1. 0D cesium antimony iodide: r²SCAN+rVV10 highest phonon frequency 174 cm-1, highest longitudinal phonon frequency at gamma 174 cm-1, mean phonon frequency 64 cm-1, Debye temperature of the mean phonon frequency 123 K, widest phonon gap 16 cm-1, zero point energy 11.9 meV/atom
2. Y6BiP2Te3 (C2/m): r²SCAN+rVV10 interband ε2 (3 eV) 7.6, interband ε2 (5 eV) 9.9
3. LiMg4Os2H13 (P63/mmc): DFT (r2SCAN) electron mass (in the ab plane) 0.90 m_e, electron mass (along c) 1.0 m_e
4. Sr2MgAg2Zn (Ibam): DFT (r2SCAN) colour CIELAB (L*) 88, colour CIELAB (a*) -1, colour CIELAB (b*) 0.00, colour CIELAB (C*) 1
5. B19 IrW, calculated at 600 K: DFT (r2SCAN) frequency below which heat is carried (50%) 121 cm-1, frequency below which heat is carried (90%) 158 cm-1
6. Pt2MoO7 (C2), (211) surface: DFT (r2SCAN) (remark: may be polar) surface energy 1.22 J/m²
7. Mg2Pd4SnSb (R-3m): DFT (r2SCAN) volume 16.9 Å³ per atom
8. ordered Sn0.4Ge0.6 (I4_1, #80): DFT (r2SCAN) density of states within about 0.4 eV of the Fermi level 0.037 states/eV per atom
9. CoInZr (P-62m, #189): DFT (r2SCAN) volume 17.7 Å³ per atom
10. FeH2C8O8F12 (P-1, #2): r²SCAN+U+rVV10 elastic constant (C24) -0.3 GPa, elastic constant (C25) -2.9 GPa, elastic constant (C26) -0.9 GPa, elastic constant (C34) -1.0 GPa, elastic constant (C35) 0.4 GPa, elastic constant (C36) -1.2 GPa
11. crystalline Nb3ZrC4 in contact with a-Al2O3, interfacial oxygen 2 nm⁻²: DFT (r2SCAN) (remark: a learned potential made the glass) work function of the parted electrode 5.417 eV, unrelaxed work of separation 2.992 J/m²
12. FeH2O10P3 (P2_1/c, #14): r²SCAN+U elastic constant (C11) 80.0 GPa, elastic constant (C12) 20.7 GPa, elastic constant (C13) 8.3 GPa, elastic constant (C22) 86.8 GPa, elastic constant (C23) 13.8 GPa, elastic constant (C33) 69.5 GPa